DFT results

[r2SCAN+rVV10] amorphous Si50P20Ti16B14 oxide (remark: a learned potential made the glass): gravimetric density = 2.454 g/cm³, Young's modulus = 56.937 GPa, ⟨CN_cation⟩ = 4.015, mean bond distance = 1.622 Å, energy of formation from the elements = -2.812 eV atom⁻¹
[r2SCAN+U] MnSrGeO5 (space group P4_3, no. 78): volumetric mass density = 4.82 g/cm³, energy relative to competing phases = -25 meV atom⁻¹
[r2SCAN+rVV10] ordered Rb0.5Na1.5O (space group R-3m, no. 166): volumetric mass density = 3.04 g/cm³, energy relative to competing phases = 33 meV atom⁻¹, cohesive energy of the solid = 2.95 eV atom⁻¹
[r2SCAN+rVV10] MgTlF3 (space group P6_3/mmc, no. 194): volumetric mass density = 6.89 g/cm³, energy relative to competing phases = 1 meV atom⁻¹, cohesive energy of the solid = 4.46 eV atom⁻¹